{"compound": "trigonal Ba2Pd4InSn", "space_group": "P-3m1", "method": "r²SCAN", "energy above the convex hull [meV/atom]": 20, "cohesive energy [eV per atom]": 3.98, "DOS(EF) [per eV per atom]": 0.46, "γ_band [mJ/(mol K²)]": 8.64, "calculated density [g/cm³]": 7.45, "formation energy per atom including spin-orbit coupling [eV per atom]": -0.709}
{"compound": "tetragonal BaRh2GeP", "space_group": "I4mm", "system": "(100) face, thickness t = 4.0 Å", "method": "PBEsol+DMFT", "electronic specific heat coefficient [mJ/(mol K²)]": 6.375}
{"compound": "Mo0.79Ge0.21 metallic glass", "method": "r²SCAN", "remark": "a learned potential made the glass; some cells are partly ordered", "Fermi-level density of states [per eV per atom]": 0.68, "unrenormalized Sommerfeld coefficient γ [×10⁻⁴ k_B/K per atom]": 1.9}
{"compound": "tetragonal ordered In0.25Ga0.25Al0.5Sb", "space_group": "P-4m2", "method": "GGA-PBEsol", "lowest optical-branch frequency at the BZ center (negative for an imaginary mode) [1/cm]": 38.28, "average linear thermal expansion coefficient at room temperature [ppm/K]": 4.910, "Grüneisen γ(300 K)": 0.580, "heat capacity at constant pressure (300 K) [J/(mol K)]": 46.94, "S at 298.15 K [J/(mol K)]": 74.92}
{"compound": "rhombohedral MgSnF6 (magnesium hexafluorostannate)", "space_group": "R-3", "system": "element: Sn", "method": "r2SCAN, harmonic", "upper edge divided by lower edge of the lowest-frequency gap in the r2SCAN phonon spectrum (set to 1 without a gap)": 1.14, "ZPVE (r²SCAN) [meV/atom]": 56.6, "vib. entropy (298 K, r2SCAN) [J/(mol K)]": 182.4, "tin phonon band centre ωav (r2SCAN) [1/cm]": 225, "⟨F⟩_Sn (r²SCAN) [N/m]": 584, "one-dimensional root-mean-square displacement of tin at 0 K from r2SCAN [Å]": 0.0338}
{"compound": "EuGe2-type barium silicide (BaSi2)", "method": "r²SCAN", "S at 298.15 K [J/(mol K)]": 94.92}
{"compound": "orthorhombic CrIrCo2", "space_group": "Cmcm", "method": "PBEsol+DMFT", "electronic specific heat coefficient [mJ/(mol K²)]": 17.504}
{"compound": "hexagonal Zr2BeGeTe", "space_group": "P-6m2", "system": "element: Ge", "method": "r2SCAN+rVV10, harmonic, at constant volume", "r²SCAN-calculated harmonic lattice heat capacity Cv at 298 K [J/(mol K)]": 108.5}
{"compound": "LiBaAs", "space_group": "P-6m2", "method": "GGA-PBEsol", "lowest optical-branch frequency at the BZ center (negative for an imaginary mode) [1/cm]": 78.88, "average linear thermal expansion coefficient at room temperature [ppm/K]": 17.34, "linear thermal expansion coefficient perpendicular to the c axis at room temperature [ppm/K]": 16.79, "linear expansion coefficient α∥c at room temperature [ppm/K]": 18.45, "Grüneisen γ(300 K)": 1.338, "heat capacity at constant pressure (300 K) [J/(mol K)]": 70.35}
{"compound": "orthorhombic Gd3B2N4", "space_group": "Immm", "method": "r²SCAN", "energy above the convex hull [meV/atom]": 4, "cohesive energy [eV per atom]": 6.40, "DOS(EF) [per eV per atom]": 0.11, "γ_band [mJ/(mol K²)]": 2.25, "calculated density [g/cm³]": 8.19}
{"compound": "Sr3Cu2O5", "space_group": "Immm", "method": "PBEsol+DMFT", "remark": "doubtful: the run may have ended in a false, metastable or unconverged electronic or spin state", "electronic specific heat coefficient [mJ/(mol K²)]": 16.39}
{"compound": "hexagonal C6O3N6", "space_group": "P6_3/m", "method": "r2SCAN+rVV10", "phonon entropy Sph(50 K) [J/(mol K)]": 30, "phonon entropy Sph(100 K) [J/(mol K)]": 80, "phonon entropy Sph(200 K) [J/(mol K)]": 168, "phonon entropy Sph(298 K) [J/(mol K)]": 242, "phonon entropy Sph(600 K) [J/(mol K)]": 414, "phonon entropy Sph(1000 K) [J/(mol K)]": 572}
{"compound": "tetragonal Sc2InAl2", "space_group": "P4/mbm", "method": "r2SCAN, quasi-harmonic to first order, at constant pressure, with the electrons' part, if any", "heat capacity at constant pressure at room temperature (r2SCAN) [J/(mol K)]": 118.5}
{"compound": "YVSi", "space_group": "P4/nmm", "method": "r²SCAN", "energy above the convex hull [meV/atom]": 42, "cohesive energy [eV per atom]": 5.12, "DOS(EF) [per eV per atom]": 0.41, "γ_band [mJ/(mol K²)]": 2.94, "calculated density [g/cm³]": 4.89}
{"compound": "rock salt titanium(IV) carbide (TiC)", "method": "PET-OMAD-S (machine-learned potential)", "average linear thermal expansion coefficient at room temperature [ppm/K]": 4.208, "Grüneisen γ(300 K)": 1.195, "heat capacity at constant pressure (300 K) [J/(mol K)]": 35.02, "S at 298.15 K [J/(mol K)]": 25.94, "lab value": "linear thermal expansion coefficient 7.4 10⁻⁶/K (fcc), heat capacity 33.79 J/(mol K) (298 K), standard entropy 24.3 J/(mol K) (B1, 298 K)"}
{"compound": "tetragonal Pd2TeO6", "space_group": "P4_2/mnm", "method": "r²SCAN", "energy above the convex hull [meV/atom]": 8, "cohesive energy [eV per atom]": 3.75, "DOS(EF) [per eV per atom]": 0.16, "γ_band [mJ/(mol K²)]": 3.33, "calculated density [g/cm³]": 7.02, "formation energy per atom including spin-orbit coupling [eV per atom]": -0.685}
{"compound": "C49 TiSi2", "space_group": "Cmcm", "method": "r2SCAN with the coupling to phonons", "Sommerfeld coefficient γ (r2SCAN, SOC-corrected where applicable) [mJ/(mol K²)]": 2.16, "lab value": "TiSi2 (face-centred orthorhombic, Fddd): Sommerfeld coefficient 3.36 mJ/(mol K²) (single crystal, low-temperature heat capacity)"}
{"compound": "zircon-type yttrium vanadate (YVO4)", "method": "GGA-PBEsol", "lowest optical-branch frequency at the BZ center (negative for an imaginary mode) [1/cm]": 88.46, "average linear thermal expansion coefficient at room temperature [ppm/K]": 3.825, "Grüneisen γ(300 K)": 0.665, "heat capacity at constant pressure (300 K) [J/(mol K)]": 111.72, "S at 298.15 K [J/(mol K)]": 115.44, "lab value": "linear thermal expansion coefficient 7.3 10⁻⁶/K, heat capacity 115 J/(mol K) (zircon, 298 K)"}
{"compound": "Na5Eu4Si4O16F", "space_group": "I-4", "method": "r²SCAN", "Cv (T = 50 K) [J/(mol K)]": 114, "Cv (T = 100 K) [J/(mol K)]": 282, "Cv (T = 200 K) [J/(mol K)]": 468, "Cv (T = 298 K) [J/(mol K)]": 564, "Cv (T = 600 K) [J/(mol K)]": 681, "Cv (T = 1000 K) [J/(mol K)]": 723}
{"compound": "tetragonal WPt9Zn2", "space_group": "P4/mmm", "method": "r²SCAN", "energy above the convex hull [meV/atom]": 0.0, "cohesive energy [eV per atom]": 5.54, "DOS(EF) [per eV per atom]": 0.61, "γ_band [mJ/(mol K²)]": 17.2, "calculated density [g/cm³]": 19.17, "formation energy per atom including spin-orbit coupling [eV per atom]": -0.344}
{"compound": "tetragonal HfPt4Zn2Ga", "space_group": "P4/mmm", "method": "r²SCAN", "energy above the convex hull [meV/atom]": 90, "cohesive energy [eV per atom]": 5.12, "DOS(EF) [per eV per atom]": 0.25, "γ_band [mJ/(mol K²)]": 4.64, "calculated density [g/cm³]": 15.63, "formation energy per atom including spin-orbit coupling [eV per atom]": -0.735}
{"compound": "spinel nickel orthogermanate (Ni2GeO4)", "method": "r2SCAN+U", "equilibrium volume at room temperature [Å3/atom]": 10.09, "theoretical density at a temperature of 300 K [g/cm³]": 5.97, "static bulk modulus B0 [GPa]": 208, "incompressibility at 0 K [GPa]": 202, "incompressibility at room temperature [GPa]": 200, "heat capacity at constant pressure (T = 300 K) [J/(mol K)]": 130.9, "lab value": "bulk modulus 203 GPa"}
{"compound": "CrSnO4", "space_group": "C2/m", "method": "r2SCAN+U", "Cv (T = 50 K) [J/(mol K)]": 9.6, "Cv (T = 100 K) [J/(mol K)]": 35.4, "Cv (T = 200 K) [J/(mol K)]": 82.2, "Cv (T = 298 K) [J/(mol K)]": 108.6, "Cv (T = 600 K) [J/(mol K)]": 136.8, "Cv (T = 1000 K) [J/(mol K)]": 144.6}
{"compound": "cubic VW", "space_group": "Fd-3m", "method": "PBEsol+DMFT", "electronic specific heat coefficient [mJ/(mol K²)]": 5.706}
{"compound": "tetragonal Nb2MoRu", "space_group": "P4/mmm", "method": "PBEsol+DMFT", "electronic specific heat coefficient [mJ/(mol K²)]": 4.088}
{"compound": "Mg2PdGa2", "space_group": "C2/m", "method": "r²SCAN", "energy above the convex hull [meV/atom]": 28, "cohesive energy [eV per atom]": 3.05, "DOS(EF) [per eV per atom]": 0.31, "γ_band [mJ/(mol K²)]": 3.65, "calculated density [g/cm³]": 5.36}
{"compound": "orthorhombic WMo2", "space_group": "Fmmm", "system": "lattice parameters set to NbMo2 values", "method": "PBEsol+DMFT", "electronic specific heat coefficient [mJ/(mol K²)]": 4.266}
{"compound": "B-type dysprosium pyrosilicate (Dy2Si2O7)", "method": "r2SCAN, harmonic, at constant volume", "r²SCAN-calculated harmonic lattice heat capacity Cv at 298 K [J/(mol K)]": 187}
{"compound": "monoclinic NiPd3Te8", "space_group": "C2/m", "method": "r2SCAN+rVV10", "energy above the convex hull [meV/atom]": 4, "cohesive energy [eV per atom]": 3.51, "DOS(EF) [per eV per atom]": 0.48, "γ_band [mJ/(mol K²)]": 13.6, "calculated density [g/cm³]": 8.06, "formation energy per atom including spin-orbit coupling [eV per atom]": -0.314}
{"compound": "CaSc2Au4Zn", "space_group": "R-3m", "method": "r²SCAN", "energy above the convex hull [meV/atom]": 96, "cohesive energy [eV per atom]": 3.86, "DOS(EF) [per eV per atom]": 0.55, "γ_band [mJ/(mol K²)]": 10.40, "calculated density [g/cm³]": 10.33, "formation energy per atom including spin-orbit coupling [eV per atom]": -0.719}
{"compound": "tetragonal TbRh2Ge2", "space_group": "I4/mmm", "method": "r²SCAN", "energy above the convex hull [meV/atom]": 0.0, "DOS(EF) [per eV per atom]": 0.49, "γ_band [mJ/(mol K²)]": 5.75, "calculated density [g/cm³]": 9.73}
{"compound": "Cd4As3P5", "space_group": "P2", "method": "r²SCAN", "average linear thermal expansion coefficient at room temperature [ppm/K]": 8.470, "Grüneisen γ(300 K)": 0.760, "heat capacity at constant pressure (300 K) [J/(mol K)]": 274.0, "S at 298.15 K [J/(mol K)]": 399.0}